formula  space group  method  result
Zn$_2$NaKAs$_2$  P$\bar{3}$m1  r2SCAN  unit cell volume 142.5 Å³; number of formula units Z 1; volume per atom 23.75 Å³
CuRu$_3$  Pmm2  MACE-MPA-0 (machine-learned potential)  unit cell volume (4 atoms) 53.51 Å³; volume per atom 13.38 Å³
Cu$_2$LaSrGe$_2$N$_2$  P4mm  r2SCAN  unit cell volume (Z = 1) 133.9 Å³
CoNbTi$_2$  Cmmm  r2SCAN  unit cell volume 121.4 Å³; number of formula units Z 2; volume per atom 15.17 Å³
C$_{11}$H$_8$FNO  P$\bar{1}$  r2SCAN+rVV10  unit cell volume (44 atoms) 410.1 Å³
VFe  Pm-3m  OFR2  unit cell volume (Z = 1) 23.24 Å³
Co2Ge2Nd  I4/mmm  r2SCAN  unit cell volume (10 atoms) 166.5 Å³
Mg2LaZn2  I4/mmm  r2SCAN  unit cell volume (Z = 2) 229.7 Å³; volume per atom 22.97 Å³
CrF$_2$  P2$_1$/c  PBE0  unit cell volume (6 atoms) 80.10 Å³
VCrCl$_4$  C2/c  PBE+U  unit cell volume 591.1 Å³; number of formula units Z 4
Au$_3$KS$_2$  P$\bar{3}$m1  MS1  unit cell volume 167.4 Å³; number of atoms in the cell 6; volume per atom 27.89 Å³
Mg3MnO4  Pm-3m  PBEsol  unit cell volume (8 atoms) 77.43 Å³
WTiSiC3  P3m1  r2SCAN  unit cell volume 72.57 Å³; number of atoms in the cell 6
BaSiO3  P-1  r2SCAN  unit cell volume (Z = 6) 486.9 Å³
ordered CuAl$_{0.25}$Ga$_{0.75}$O$_2$  P1  PBEsol  unit cell volume 183.6 Å³; number of atoms in the cell 16
SnPt$_6$Te  I4mm  r2SCAN  unit cell volume (Z = 6) 845.3 Å³
AlAg$_2$BTe$_2$Se$_2$  C2  PBEsol  unit cell volume (16 atoms) 382.0 Å³
NiV$_4$  Fmmm  SevenNet-0 (machine-learned potential)  unit cell volume 260.5 Å³; number of formula units Z 4; volume per atom 13.03 Å³
ordered Rb$_{0.5}$K$_{0.5}$H$_2$N  Pm  r2SCAN  unit cell volume (8 atoms) 113.2 Å³; volume per atom 14.15 Å³
Sn$_2$InAg$_9$  P$\bar{6}$m2  PET-OMat-S (machine-learned potential)  unit cell volume 237.8 Å³; number of formula units Z 1; volume per atom 19.82 Å³
Ga$_2$TiIn  P4/mmm  MS-B86bl  unit cell volume (Z = 1) 69.91 Å³
WS$_2$  Cm  PBE+D3(BJ)  unit cell volume (6 atoms) 104.2 Å³; volume per atom 17.36 Å³
In2AlGa3N6  Pm  HSE06  unit cell volume (12 atoms) 149.2 Å³; volume per atom 12.44 Å³
Ge$_2$SiC  R3m  PBE  unit cell volume (hexagonal axes) 195.9 Å³; number of formula units Z 3